Crystal; Space group; Case; Method; Remark; Result
Rb2ZnCl4; I4/mmm; -; HSE06+BSE; -; "lowest direct exciton binding energy 0.887 eV; first bright exciton energy E_X 4.232 eV; 589 nm refractive index with excitonic contributions included 1.841"
AgF; P21/m; -; DFT-r2SCAN; -; "imaginary part of the interband dielectric function at 0.5 eV 0.01; imaginary part of the interband dielectric function at 0.75 eV 0.01; imaginary part of the interband dielectric function at 1 eV 0.00; imaginary part of the interband dielectric function at 1.25 eV 0.04; imaginary part of the interband dielectric function at 1.5 eV 0.46; imaginary part of the interband dielectric function at 2 eV 1.6"
tungsten sulfoselenide (WSeS); P-3m1; S-site vacancy, Wyckoff position 2d (1/3, 2/3, 0.94), most favorable growth conditions for the defect; r2SCAN+rVV10 with HSE06 band edges; -; "formation energy in the 0 charge state with the Fermi level at the valence band maximum 2.29 eV; formation energy in the -1 charge state with the Fermi level at the valence band maximum 3.25 eV; formation energy in the -2 charge state with the Fermi level at the valence band maximum 4.39 eV"
Cu2MgSiTe4; I-42m; -; r2SCAN + SOC; The undoped crystal's own electrons and holes change the coefficient by 10 μV/K or more up to 10¹⁸ per cm³ at 900 K, and the second set's often at heavier doping and lower temperature too. Those values hang on the gap, and on giving electrons and holes the same relaxation time. r2SCAN usually makes a gap too narrow. HSE06 gives these bands a gap of 1.37 eV; "Seebeck coefficient S (undoped, DOS scattering, 600 K) -112 μV/K; Seebeck coefficient S (undoped, DOS scattering, 900 K) -4 μV/K"
Zn3Fe8GaO16; Pm; -; r2SCAN+U; -; volume per atom 10.8 Å^3/atom
C6H4PbS2; P21/c; -; r2SCAN+rVV10; -; "G 9.3 GPa; elastic modulus 25.3 GPa; Poisson coefficient 0.36; volumetric mass density 3.45 g/cc; inverse volume compressibility 26.8 GPa; universal anisotropic index 3.5"
melt-quenched amorphous (Zr0.79Ti0.21)O2; -; -; r2SCAN+rVV10; a learned potential made the glass; specific mass 5.27 g/cc
BaIn4; I4/mmm; dilute Y dopant; DFT-r2SCAN; it replaces Ba; "enthalpy of solution at saturation 0.96 eV; volume difference relative to the pure host -7.1 Å³ per solute atom"
Sr2PbMnCl8; P2/m; -; r2SCAN+U+rVV10; -; "electron DOS effective mass 1.8 m_e; effective density of states in the conduction band at room temperature 6.2e+19 cm^-3; energy difference from the first conduction band to the next with the same spin 0.23 eV; valence-band hole effective mass 11 m_e; density of states effective mass of holes 8.8 m_e; effective density of states for holes at room temperature 6.6e+20 cm^-3"
MoIr5; Cmmm; -; DFT-r2SCAN; -; "imaginary part of the interband dielectric function at 3 eV 27; imaginary part of the interband dielectric function at 5 eV 9.3"
Au5Ga; P21/m; -; DFT-r2SCAN; -; "imaginary part of the interband dielectric function at 0.5 eV 149; imaginary part of the interband dielectric function at 0.75 eV 81; imaginary part of the interband dielectric function at 1 eV 43; imaginary part of the interband dielectric function at 1.25 eV 26; imaginary part of the interband dielectric function at 1.5 eV 19; imaginary part of the interband dielectric function at 2 eV 11"
Ba3Te2Se; P-3m1; -; DFT-r2SCAN; -; "Se rms displacement ⟨u²⟩^(1/2) per Cartesian component at 0 K 4.8 pm; Se rms displacement ⟨u²⟩^(1/2) per Cartesian component at room temperature 11.4 pm; Te rms displacement ⟨u²⟩^(1/2) per Cartesian component at 0 K 4.2 pm; Te rms displacement ⟨u²⟩^(1/2) per Cartesian component at room temperature 11.3 pm; Ba rms displacement ⟨u²⟩^(1/2) per Cartesian component at 0 K 4.1 pm; Ba rms displacement ⟨u²⟩^(1/2) per Cartesian component at room temperature 11.2 pm"
ML GaSe/CoSi2(111); -; -; r2SCAN+rVV10; -; "unrelaxed work of adhesion 0.348 J/m^2; interlayer spacing at the contact 3.108 Å; contact work function 5.236 eV; vacuum level (VL) shift due to the added sheet -0.159 eV"
TlFeF6; P-31c; -; r2SCAN+U; -; magnetic moment per atom 0.00 Bohr magnetons per atom
CaSn3O4; P-62c; -; DFT-r2SCAN; -; ΔE_f -1.76 eV per atom
Rb2NaPuO4; P2/m; -; DFT-r2SCAN; -; magnetic moment per atom 0.00 Bohr magnetons per atom
AlCrGeO6; P42nm; -; r2SCAN+U; -; "main component V_zz of the EFG tensor at Al -0.48 ×10²¹ V/m²; asymmetry parameter of the electric field gradient at Al 0.73; abs(C_Q) for Al 1.71 MHz; maximum aluminum nuclear quadrupole resonance (NQR) frequency 0.473 MHz; main component V_zz of the EFG tensor at Cr 8.12 ×10²¹ V/m²; asymmetry parameter of the electric field gradient at Cr 0.32"
BiCrWO6; P42nm; at T = 300 K; r2SCAN+U; -; "frequency at 50% cumulative lattice thermal conductivity for 100 nm grains 70 cm-1; frequency at 90% cumulative lattice thermal conductivity for 100 nm grains 385 cm-1"
Hf4IrAs; P4/mcc; 193Ir Mössbauer spectrum; DFT-r2SCAN; -; isomer shift at Ir nuclei with respect to a metallic Ir absorber 2.19 mm/s
Sr2BiV3O11; P-1; Sr-site vacancy, most favourable growth environment for this defect, position 2i, (x, y, z) = (0.16, 0.61, 0.86); r2SCAN with HSE06 band edges; -; "formation energy in the +4 charge state with the Fermi level at the valence band maximum 0.23 eV; formation energy in the +1 charge state with the Fermi level at the valence band maximum 2.32 eV; formation energy in the -2 charge state with the Fermi level at the valence band maximum 5.58 eV"
lithium niobate (LiNbO3); R3m; -; DFT-r2SCAN; -; "in-plane (ab) hole effective mass 1.5 m_e; hole effective mass along the c axis 2.9 m_e"
CaRuPb2O6; P21/c; neutral Pb-site vacancy, pure-element reservoirs, 40-atom supercell; DFT-HSE06; doubtful: it includes the strain energy of another functional's geometry; energy of formation 2.95 eV
SrPtSi3; I4mm; -; DFT-PBEsol; -; lowest optical phonon frequency at Γ (imaginary shown as negative) 121.2 cm-1
BaLuHO2; P3221; -; DFT-r2SCAN; -; "main component V_zz of the EFG tensor at H 0.42 ×10²¹ V/m²; asymmetry parameter of the electric field gradient at H 0.12; abs(C_Q) for H 0.029 MHz; maximum hydrogen nuclear quadrupole resonance (NQR) frequency 0.023 MHz"